Computed values

[r²SCAN+rVV10] TlPbH2Cl8 (space group P-1): nearest-neighbour H–Cl distance = 1.36 Å, nearest-neighbour Tl–Cl distance = 2.55 Å, nearest-neighbour Pb–Cl distance = 2.64 Å